Calculated properties

Calculations on Cu2CdSiTe2S2 (space group C2) with r2SCAN meta-GGA yield a formation energy relative to the convex hull of 58 meV atom⁻¹, an atomisation energy per atom of 3.40 eV per atom, a mass density of 5.25 g/cm^3 and an energy of formation including the spin-orbit interaction of -0.393 eV per atom.